Simulation summary

| compound | space group | theory | result |
|---|---|---|---|
| YZr6Sn4 | R-3m | r2SCAN | nearest neighbours (Y–Sn) 2.97 Å; nearest neighbours (Zr–Zr) 3.05 Å; nearest neighbours (Zr–Sn) 3.06 Å |
| hexagonal Zr6IrSn2 | P-62m, no. 189 | r2SCAN | nearest neighbours (Zr–Ir) 2.68 Å; nearest neighbours (Zr–Sn) 3.03 Å |
| orthorhombic NdPtGe2 | Immm, no. 71 | r2SCAN | nearest neighbours (Ge–Ge) 2.44 Å; nearest neighbours (Pt–Ge) 2.50 Å; nearest neighbours (Nd–Ge) 3.06 Å |
| triclinic AcNpO4(OH)2 | P-1, no. 2 | r2SCAN | nearest neighbours (O–H) 0.98 Å; nearest neighbours (Np–O) 1.89 Å; nearest neighbours (Ac–O) 2.48 Å |
| SrAgP2O7 | P21/c | r2SCAN | nearest neighbours (P–O) 1.50 Å; nearest neighbours (Ag–O) 2.11 Å; nearest neighbours (Sr–O) 2.57 Å |
| ThAg2P2 | P-3m1 | r2SCAN | nearest neighbours (Ag–P) 2.62 Å; nearest neighbours (Th–P) 2.91 Å |
| Pt7Al3 | C2/m | r2SCAN | nearest neighbours (Pt–Al) 2.54 Å |
| cubic MnNiCuIn | F-43m, no. 216 | r2SCAN | nearest neighbours (Mn–Cu) 2.64 Å; nearest neighbours (Mn–Ni) 2.64 Å; nearest neighbours (Ni–In) 2.64 Å |
| SrCa2PuSe4 | P2/m | r²SCAN+rVV10 | nearest neighbours (Ca–Se) 2.94 Å; nearest neighbours (Pu–Se) 3.01 Å; nearest neighbours (Sr–Se) 3.06 Å |
| TcPoF6 | C2/m | r²SCAN+rVV10 | nearest neighbours (Tc–F) 1.90 Å; nearest neighbours (Po–F) 2.27 Å |
| trigonal La2Ni4GaAl | P-3m1, no. 164 | r2SCAN | nearest neighbours (Ni–Ga) 2.45 Å; nearest neighbours (Ni–Al) 2.46 Å; nearest neighbours (La–Ni) 2.80 Å |
| monoclinic Na3VF6 | - | r²SCAN+U | nearest neighbours (V–F) 1.94 Å; nearest neighbours (Na–F) 2.21 Å |
| trigonal Cs3SrCu2Br9 | P-3m1, no. 164 | r²SCAN+rVV10 | nearest neighbours (Cu–Br) 2.56 Å; nearest neighbours (Sr–Br) 2.94 Å; nearest neighbours (Cs–Br) 3.75 Å |
| monoclinic Ba8NiAg2 | C2/m, no. 12 | r²SCAN+rVV10 | nearest neighbours (Ag–Ag) 2.88 Å; nearest neighbours (Ba–Ni) 2.96 Å; nearest neighbours (Ba–Ag) 3.35 Å |
| orthorhombic CsRb2SrBr5 | Immm, no. 71 | r²SCAN+rVV10 | nearest neighbours (Sr–Br) 2.86 Å; nearest neighbours (Rb–Br) 3.35 Å; nearest neighbours (Cs–Br) 4.03 Å |
| tetragonal Fe4Rh2GaSi | P-4m2, no. 115 | r2SCAN | nearest neighbours (Fe–Rh) 2.49 Å; nearest neighbours (Rh–Si) 2.49 Å; nearest neighbours (Fe–Fe) 2.51 Å; nearest neighbours (Fe–Ga) 2.54 Å |